| formula | space group | functional | result |
|---|---|---|---|
| intermetallic NbRh₃Zn₂ | Cmmm | DFT (r2SCAN) | electric field gradient Vzz at Nb 2.19 ×10²¹ V/m²; niobium electric field gradient (EFG) asymmetry parameter 0.35; unsigned quadrupole coupling constant (QCC) of Nb 17.0 MHz; position of the highest-frequency peak in the niobium NQR spectrum 2.80 MHz |
| BaAg₂CuF₆ (barium silver copper fluoride) | P2₁/c | r2SCAN+U | electric field gradient Vzz at Ag 7.01 ×10²¹ V/m²; silver electric field gradient (EFG) asymmetry parameter 0.75; electric field gradient Vzz at Ba 9.44 ×10²¹ V/m²; barium electric field gradient (EFG) asymmetry parameter 0.16; unsigned quadrupole coupling constant (QCC) of Ba 53.9 MHz; position of the highest-frequency peak in the barium NQR spectrum 27.0 MHz |
| SnBiAs₂ (tin bismuth arsenide) | R3̄m | r2SCAN+rVV10 | electric field gradient Vzz at As 0.76 ×10²¹ V/m²; arsenic electric field gradient (EFG) asymmetry parameter 0.00; unsigned quadrupole coupling constant (QCC) of As 5.68 MHz; position of the highest-frequency peak in the arsenic NQR spectrum 2.84 MHz |
| intermetallic YAuGa₅ | P4/mmm | DFT (r2SCAN) | electric field gradient Vzz at Y -0.35 ×10²¹ V/m²; yttrium electric field gradient (EFG) asymmetry parameter 0.00 |
| CuMg₃₀CrO₃₂ (copper magnesium chromium oxide) | P4/mmm | r2SCAN+U | electric field gradient Vzz at Cu 5.61 ×10²¹ V/m²; copper electric field gradient (EFG) asymmetry parameter 0.00; unsigned quadrupole coupling constant (QCC) of Cu 29.9 MHz; position of the highest-frequency peak in the copper NQR spectrum 14.9 MHz; electric field gradient Vzz at Cr -5.61 ×10²¹ V/m²; chromium electric field gradient (EFG) asymmetry parameter 0.00 |
| Mn₃PtTe₈ (manganese platinum telluride) | R3̄m | r2SCAN+rVV10 | electric field gradient Vzz at Mn 0.47 ×10²¹ V/m²; unsigned quadrupole coupling constant (QCC) of Mn 3.77 MHz; position of the highest-frequency peak in the manganese NQR spectrum 1.11 MHz |
| C₆H₁₂PON₃ | R3m | r2SCAN+rVV10 | electric field gradient Vzz at P -0.36 ×10²¹ V/m²; phosphorus electric field gradient (EFG) asymmetry parameter 0.00; electric field gradient Vzz at O 7.90 ×10²¹ V/m²; oxygen electric field gradient (EFG) asymmetry parameter 0.00; unsigned quadrupole coupling constant (QCC) of O 4.89 MHz; position of the highest-frequency peak in the oxygen NQR spectrum 1.47 MHz |
| intermetallic Ca₂MgPt₂ | C2/c | DFT (r2SCAN) | electric field gradient Vzz at Ca 2.84 ×10²¹ V/m²; calcium electric field gradient (EFG) asymmetry parameter 0.72; unsigned quadrupole coupling constant (QCC) of Ca 2.80 MHz; position of the highest-frequency peak in the calcium NQR spectrum 0.568 MHz; electric field gradient Vzz at Mg -2.66 ×10²¹ V/m²; magnesium electric field gradient (EFG) asymmetry parameter 0.33 |
| cesium aluminate (CsAlO₂) | Fd3̄m | DFT (r2SCAN) | electric field gradient Vzz at Cs 0.00 ×10²¹ V/m²; electric field gradient Vzz at Al 0.00 ×10²¹ V/m²; electric field gradient Vzz at O 3.53 ×10²¹ V/m²; oxygen electric field gradient (EFG) asymmetry parameter 0.00; unsigned quadrupole coupling constant (QCC) of O 2.19 MHz; position of the highest-frequency peak in the oxygen NQR spectrum 0.656 MHz |
| Rb3CeAc2Te6 | C2/m | r2SCAN+rVV10 | electric field gradient Vzz at Ac 5.72 ×10²¹ V/m²; actinium electric field gradient (EFG) asymmetry parameter 0.01 |
| intermetallic Y₁₂Co₆Pd | Im3̄ | DFT (r2SCAN) | electric field gradient Vzz at Y -4.95 ×10²¹ V/m²; yttrium electric field gradient (EFG) asymmetry parameter 0.12; electric field gradient Vzz at Co 5.38 ×10²¹ V/m²; cobalt electric field gradient (EFG) asymmetry parameter 0.63; unsigned quadrupole coupling constant (QCC) of Co 54.6 MHz; position of the highest-frequency peak in the cobalt NQR spectrum 11.2 MHz |
| intermetallic SrMg₃Pt₂ | C2/m | DFT (r2SCAN) | electric field gradient Vzz at Sr 3.46 ×10²¹ V/m²; strontium electric field gradient (EFG) asymmetry parameter 0.57; unsigned quadrupole coupling constant (QCC) of Sr 25.5 MHz; position of the highest-frequency peak in the strontium NQR spectrum 4.13 MHz |
| intermetallic La₅Co₂Zn₂ | Cmce | DFT (r2SCAN) | electric field gradient Vzz at Co -8.53 ×10²¹ V/m²; cobalt electric field gradient (EFG) asymmetry parameter 0.56; unsigned quadrupole coupling constant (QCC) of Co 86.7 MHz; position of the highest-frequency peak in the cobalt NQR spectrum 18.0 MHz; electric field gradient Vzz at Zn 3.40 ×10²¹ V/m²; zinc electric field gradient (EFG) asymmetry parameter 0.20 |
| Rh₄Zn₂SnSi (rhodium zinc tin silicide) | P4/mmm | DFT (r2SCAN) | electric field gradient Vzz at Rh 2.55 ×10²¹ V/m²; rhodium electric field gradient (EFG) asymmetry parameter 0.37; electric field gradient Vzz at Sn -6.57 ×10²¹ V/m²; tin electric field gradient (EFG) asymmetry parameter 0.00; electric field gradient Vzz at Si -0.57 ×10²¹ V/m²; silicon electric field gradient (EFG) asymmetry parameter 0.00 |
| Ti4NiGa3 | Pmm2 | DFT (r2SCAN) | electric field gradient Vzz at Ni 3.16 ×10²¹ V/m²; nickel electric field gradient (EFG) asymmetry parameter 0.13; unsigned quadrupole coupling constant (QCC) of Ni 12.4 MHz; position of the highest-frequency peak in the nickel NQR spectrum 6.21 MHz |